Computed values

We ran DFT (r2SCAN) on NaHgBi in P4/nmm and found that its unit-cell volume is 175.7 Å³, its number of formula units Z is 2 and its volume per atom is 29.29 Å³. When 3C-Ag is calculated with DFT-PBE, the unit-cell volume (4 atoms) is 71.19 Å³. When stannite-type Cu₂ZnSiSe₄ is calculated with DFT (r2SCAN), the unit-cell volume is 337.9 Å³ and the number of formula units Z is 2. We ran PET-OMat-S (machine-learned potential) on LiFePO4 in R-3 (remark: not the ground state) and found that its unit-cell volume (hexagonal axes) is 500.2 Å³, its number of atoms in the cell is 42 and its volume per atom is 11.91 Å³. When SrZnSiS₄ in P3₁ is calculated with r2SCAN+rVV10, the unit-cell volume (21 atoms) is 477.5 Å³. When H₄NF in P4̄3m is calculated with DFT (r2SCAN), the unit-cell volume is 34.67 Å³ and the number of formula units Z is 1. When Ta₂BP in P6₃/mmc is calculated with DFT (r2SCAN), the unit-cell volume (Z = 2) is 111.7 Å³. We ran r2SCAN+rVV10 on orthorhombic PbO and found that its unit-cell volume (Z = 4) is 153.7 Å³ and its volume per atom is 19.21 Å³. We ran PET-OMat-S (machine-learned potential) on LiZrPtGa in F4̄3m and found that its unit-cell volume is 255.4 Å³ and its number of formula units Z is 4. We ran SCAN on InGaAs2 in P3m1 and found that its unit-cell volume is 101.9 Å³ and its number of formula units Z is 1. When Pb₂SrS₃ in Immm is calculated with PET-MAD-S 1.6 (machine-learned potential), the unit-cell volume (Z = 2) is 325.3 Å³ and the volume per atom is 27.11 Å³. We ran PET-MAD-S 1.6 (machine-learned potential) on IrPb2 in Fm-3m and found that its unit-cell volume is 293.1 Å³ and its number of atoms in the cell is 12. When Au₂SiO₃ in P2₁2₁2₁ is calculated with DFT (r2SCAN), the unit-cell volume (24 atoms) is 342.2 Å³ and the volume per atom is 14.26 Å³. When Rb2Pt in Fm-3m is calculated with DFT (r2SCAN), the unit-cell volume (12 atoms) is 487.2 Å³. When TaW₂NbC₃ in Cm is calculated with PET-OMat-S (machine-learned potential), the unit-cell volume (Z = 2) is 167.3 Å³ and the volume per atom is 11.95 Å³. When La₃Cu₃Ga₂ in Cmcm is calculated with DFT (r2SCAN), the unit-cell volume (Z = 4) is 717.1 Å³ and the volume per atom is 22.41 Å³. When SnWS₄ in Imma is calculated with PET-OMAD-S (machine-learned potential), the unit-cell volume (24 atoms) is 531.8 Å³. We ran DFT (LDA) on GeSi3O8 in Immm and found that its unit-cell volume is 195.1 Å³ and its number of formula units Z is 2. When Ti₅In in Cmmm is calculated with DFT-PBEsol, the unit-cell volume is 207.1 Å³ and the number of atoms in the cell is 12. When WC-type WN is calculated with DFT-PBE, the unit-cell volume (2 atoms) is 20.64 Å³. We ran DFT (r2SCAN) on Sc₃Zr₃BeP₂ in P6̄2m and found that its unit-cell volume is 170.3 Å³, its number of formula units Z is 1 and its volume per atom is 18.92 Å³. We ran DFT (r2SCAN) on TlSb(SO4)2 in P-3 and found that its unit-cell volume is 188.4 Å³ and its number of formula units Z is 1. When MgHfRh₂ in Fm3̄m is calculated with DFT-PBEsol, the unit-cell volume (16 atoms) is 249.9 Å³. When In₂Ga₄Se₃S₃ in Cm is calculated with PBE+D3(BJ), the unit-cell volume is 589.6 Å³, the number of atoms in the cell is 24 and the volume per atom is 24.57 Å³.